Compound, Symmetry, Functional, Result
Cl6 Cu1 Pt1 Tl1, No. 149, r2SCAN+rVV10, computed minimum direct energy gap 0.12 eV; computed E_gap with SO coupling 0.12 eV
Cs1 I6 La1 Sn1, No. 149, HSE06, computed minimum direct energy gap 3.44 eV; computed E_gap with SO coupling 3.19 eV; computed minimum vertical band gap in the presence of SOC 3.20 eV